Simulation summary

compound & symmetry & case & functional & calculated smallest direct gap [eV] \\
\hline
KNa$_{2}$POS$_{3}$ & Cm, No. 8 & biaxially strained by +4.5% in the (001) plane & HSE06 & 4.357 \\